Computed values

1. Mo2OsB2 (P4/mbm): r2SCAN magnetic moment 0.00 μB per formula unit
2. Bi8TiF6 (Pmmn): r2SCAN total spin moment 0.00 μB/formula unit
3. Mg3Zn2Ga3 (Pmmm): r2SCAN magnetic moment per formula unit 0.00 μB
4. MnTe (P63/mmc): LDA (remark: not the ground state) total spin moment per formula unit 3.40 μB